Simulation summary

| Formula | Symmetry | Functional | Remark | Total magnetic moment per formula unit [μB] |
|---|---|---|---|---|
| ReIr | P6̄m2, no. 187 | DFT (r2SCAN) | - | 0.00 |
| MnAl₄ | I4/m, no. 87 | DFT (r2SCAN) | other calculations of this phase find no net moment | 2.41 |
| Zn₂NBr | Pnma, no. 62 | hybrid DFT (HSE06) | - | 0.00 |
| YCoBH | P4/nmm, no. 129 | DFT (PBE) | - | 0.00 |
| GaTaO4 | Pca21 | HSEsol | - | 0.00 |
| Pt2Cu | P-3m1 | optB86b-vdW | - | 0.00 |
| WPdP₈ | P2/c, no. 13 | DFT (r2SCAN) | - | 0.00 |
| wurtzite ZnSe | - | DFT (r2SCAN) | - | 0.00 |
| Zr3N3ICl3 | C2/m | r2SCAN+rVV10 | - | 0.00 |
| PbThF₆ | Cmme, no. 67 | r2SCAN+rVV10 | - | 0.00 |
| Fe₇CoNi₆ | P4/mmm, no. 123 | DFT (r2SCAN) | another spin order may be lower | 25.14 |
| TiNbSbO₆ | Cc, no. 9 | DFT (r2SCAN) | - | 0.00 |
| RbVF₃ | Pm3̄m, no. 221 | r2SCAN+U | - | 0.00 |
| tetragonal Mo₂B | - | DFT (r2SCAN) | - | 0.00 |
| Y₂BiPa₃O₁₂ | Cmmm, no. 65 | DFT (r2SCAN) | - | 0.00 |
| FeAl2 | Fmmm | DFT (PBEsol) | - | 0.00 |
| LuScVFe₃ | R3m, no. 160 | DFT (r2SCAN) | - | 2.69 |
| Ni7Pt2 | P-31m | DFT (PBEsol) | another spin order may be lower | 4.93 |
| Eu₂GeO₄(CO₃) | P1̄, no. 2 | DFT (r2SCAN) | - | 12.00 |
| CsPb₂VBr₈ | P1̄, no. 2 | r2SCAN+U+rVV10 | - | 0.00 |
| BaCuSbSe₃ | Cmcm, no. 63 | hybrid DFT (HSE06) | - | 0.00 |
| Sr3ZrRuO7 | I4mm | DFT (PBEsol) | another spin order may be lower | 1.94 |
| ReC | P-6m2 | DFT (r2SCAN) | - | 0.00 |
| ThRh | Pnma, no. 62 | DFT (r2SCAN) | - | 0.00 |